First-principles data

Task: estimate the r²SCAN+rVV10 result for ZrCl₃ (P3₁12).
Answer: unit cell volume (12 atoms) 287.6 Å³

Task: estimate the r²SCAN+rVV10 result for PuLiK₂Br₆ (P2₁/c).
Answer: unit cell volume (Z = 2) 621.4 Å³ and volume per atom 31.07 Å³

Task: estimate the r²SCAN+rVV10 result for YLiTe₂ (P3̄m1).
Answer: unit cell volume (4 atoms) 113.9 Å³ and volume per atom 28.47 Å³

Task: estimate the DFT-r2SCAN result for rhombohedral TiCdO₃.
Answer: unit cell volume (hexagonal axes, 30 atoms) 354.6 Å³